First-principles data

Q: What does rigid-ion Morse (force field) give for SnSi3O8 [P-4m2]?
A: The unit cell volume is 235.2 Å³ and the number of atoms in the cell is 12.

Q: What does r²SCAN give for ZnPdTeO6 [P-31c]?
A: The unit cell volume (18 atoms) is 200.9 Å³.

Task: estimate the HSE06+D3 result for GaTe [R3m].
Answer: unit cell volume (hexagonal axes) 344.0 Å³ and number of atoms in the cell 12

Q: What does r²SCAN give for Mg2Hg2SeTe3 [Pm]?
A: The unit cell volume is 262.8 Å³, the number of atoms in the cell is 8 and the volume per atom is 32.85 Å³.

Task: estimate the r²SCAN result for potassium cyanate [Ima2].
Answer: unit cell volume 254.9 Å³ and number of atoms in the cell 16

Task: estimate the r²SCAN result for osmium tetrabromide [Cmmm].
Answer: unit cell volume (10 atoms) 297.0 Å³ and volume per atom 29.70 Å³

Task: estimate the HISS result for ZrTi5Ga2O2 [Amm2].
Answer: unit cell volume 274.7 Å³ and number of formula units Z 2

Task: estimate the r²SCAN result for VTaO4 [F222].
Answer: unit cell volume (Z = 4) 292.7 Å³

Task: estimate the PET-OMAD-S (machine-learned potential) result for Sn2GeSi5 [Pmm2].
Answer: unit cell volume 188.2 Å³ and number of formula units Z 1

Q: What does r2SCAN+U give for Cu5O4 [P2/m]?
A: The unit cell volume (9 atoms) is 98.28 Å³ and the volume per atom is 10.92 Å³.

Task: estimate the r²SCAN result for Li6Hg2O [Fm-3m].
Answer: unit cell volume (Z = 4) 561.2 Å³

Task: estimate the r²SCAN result for roquesite (copper indium sulfide).
Answer: unit cell volume 339.2 Å³ and number of formula units Z 4

Q: What does GGA-PBEsol give for Ti2NbCo6Ni3 [R3m]?
A: The unit cell volume (hexagonal axes) is 406.5 Å³ and the number of formula units Z is 3.

Task: estimate the SevenNet-l3i5 (machine-learned potential) result for ReNi2In [Fm-3m].
Answer: unit cell volume 226.2 Å³ and number of formula units Z 4

Task: estimate the r2SCAN+rVV10 result for KTi3Bi5 [P6/mmm].
Answer: unit cell volume 261.6 Å³, number of formula units Z 1 and volume per atom 29.07 Å³

Task: estimate the PET-OMat-S (machine-learned potential) result for Ca2LaSi6 [P6/mmm].
Answer: unit cell volume (Z = 1) 189.9 Å³

Task: estimate the r²SCAN result for Na3AlF7 [P-1].
Answer: unit cell volume (Z = 1) 129.2 Å³

Task: estimate the r2SCAN+rVV10 result for TaCu3Po4 [P-43m].
Answer: unit cell volume (8 atoms) 219.4 Å³

Q: What does r²SCAN give for MoB2O6 [Cm]?
A: The unit cell volume is 237.2 Å³, the number of atoms in the cell is 18 and the volume per atom is 13.18 Å³.

Task: estimate the r2SCAN+rVV10 result for KBiTi2O6 [I-42m].
Answer: unit cell volume (Z = 2) 233.1 Å³

Q: What does r²SCAN give for CaTaSbO6 [Pna21]?
A: The unit cell volume (36 atoms) is 446.8 Å³.

Q: What does r2SCAN+U give for Bi2CoMnO6 [R3]?
A: The unit cell volume (hexagonal axes, Z = 3) is 361.5 Å³.

Q: What does GGA-PBEsol give for potassium [Im-3m] (remark: doubtful)?
A: The unit cell volume (2 atoms) is 138.1 Å³.

Task: estimate the r²SCAN result for Ag2MnPuO6 [R-3].
Answer: unit cell volume (hexagonal axes, 30 atoms) 355.5 Å³

Task: estimate the r²SCAN result for In2S3 [Cc].
Answer: unit cell volume 526.9 Å³ and number of atoms in the cell 20

Q: What does r²SCAN give for Ta2W2Al [I4/mmm]?
A: The unit cell volume is 166.0 Å³ and the number of atoms in the cell is 10.

Task: estimate the r²SCAN result for LiNiMnO4 [Imma].
Answer: unit cell volume 265.4 Å³ and number of formula units Z 4

Task: estimate the GGA-PBEsol result for PbPt3S4 [Pmmm].
Answer: unit cell volume (8 atoms) 168.0 Å³

Q: What does DFT-LDA give for YCu [Pm-3m]?
A: The unit cell volume is 38.74 Å³ and the number of atoms in the cell is 2.

Q: What does r2SCAN+rVV10 give for Mg3As2Cl12 [P3]?
A: The unit cell volume (Z = 1) is 445.9 Å³.

Task: estimate the r2SCAN+rVV10 result for C18H12Cl2N2O4 [P-1].
Answer: unit cell volume (Z = 1) 371.3 Å³

Task: estimate the GGA-PBEsol result for Sr2CaSnTe4 [P2/m].
Answer: unit cell volume (8 atoms) 270.4 Å³